{"compound": "tetragonal lead metastannate", "space_group": "P4mm", "method": "GGA-PBEsol", "cell volume V [Å³]": 68.26, "number of formula units Z": 1}